DFT results

With anisotropic Eliashberg theory in r2SCAN, we obtain for Sc5CO5 (C2/m) an anisotropic Eliashberg T_c (r2SCAN) of 0.0 K.
With anisotropic Eliashberg theory in r2SCAN, we obtain for Ti8C3N4 (C2/m) an anisotropic Eliashberg T_c (r2SCAN) of 0.0 K.
Calculations on Y2PaRu2 (C2/c) with anisotropic Eliashberg theory in r2SCAN yield an anisotropic Eliashberg T_c (r2SCAN) of 10.5 K.
Calculations on Ti2SiC MAX phase with anisotropic Eliashberg theory in r2SCAN yield an anisotropic Eliashberg T_c (r2SCAN) of 0.7 K.
With anisotropic Eliashberg theory in r2SCAN, we obtain for Tb2SeS (I41/amd) an anisotropic Eliashberg T_c (r2SCAN) of 4.9 K.